First-principles data

crystal	space group	method	result
Pb3HgSe2Te2	R3m	OFR2	unit cell volume (hexagonal axes) 708.5 Å³; number of formula units Z 3
TaNb6	I4/mmm	DFT-HSE06	unit cell volume (14 atoms) 249.7 Å³
ordered CoGe0.25Si0.75	R3	GFN1-xTB (tight binding)	unit cell volume (hexagonal axes, 24 atoms) 278.3 Å³
GdRuGe	Pnma	DFT-r2SCAN	unit-cell volume (12 atoms) 227.3 Å³
Ca4Rh4SnSi2GeN4	Pm	PET-OMAD-S (machine-learned potential)	conventional cell volume 261.1 Å³; number of formula units Z 1
TlNbI3Br2Cl	P1	vdW-DF-cx	cell volume V 288.5 Å³; number of atoms in the cell 8; volume per atom 36.06 Å³
CuGe2TiO5	P3m1	rev-vdW-DF2	unit cell volume (9 atoms) 124.7 Å³
Cs3RbOI2	Immm	DFT (LDA)	volume of the unit cell 564.4 Å³; number of atoms in the cell 14; volume per atom 40.31 Å³